DFT results

We ran r²SCAN on the 121Sb Mössbauer spectrum of CaFeSbO5 in C2/c and found that its δIS (Sb, rel. to InSb) is 8.29 mm/s, its Sb Mössbauer quadrupole coupling constant e²qQ is 1.73 mm/s, its Vzz(Sb) is -3.96 ×10²¹ V/m² and its ηQ(Sb) is 0.48.

We ran r²SCAN on the 121Sb nuclear gamma resonance (NGR) spectrum of vanadium molybdenum antimonide (V5MoSb2) in P-4m2 and found that its δIS (Sb, rel. to InSb) is 3.66 mm/s, its Sb Mössbauer quadrupole coupling constant e²qQ is -0.46 mm/s, its Vzz(Sb) is 1.05 ×10²¹ V/m² and its ηQ(Sb) is 0.31.

We ran r²SCAN on the 121Sb nuclear gamma resonance (NGR) spectrum of CsSbO2 in C2/c and found that its δIS (Sb, rel. to InSb) is -0.79 mm/s, its Sb Mössbauer quadrupole coupling constant e²qQ is 16.50 mm/s, its Vzz(Sb) is -37.6 ×10²¹ V/m² and its ηQ(Sb) is 0.57.

We ran r2SCAN+rVV10 on the 121Sb nuclear gamma resonance (NGR) spectrum of cesium silver antimony iodide double perovskite and found that its δIS (Sb, rel. to InSb) is -7.81 mm/s and its Sb Mössbauer quadrupole coupling constant e²qQ is 0.00 mm/s.

We ran r2SCAN+rVV10 on the 121Sb Mössbauer spectrum of La4BiSb2N2 in C2/m and found that its δIS (Sb, rel. to InSb) is 0.23 mm/s, its Sb Mössbauer quadrupole coupling constant e²qQ is 7.86 mm/s, its Vzz(Sb) is -17.9 ×10²¹ V/m² and its ηQ(Sb) is 0.49.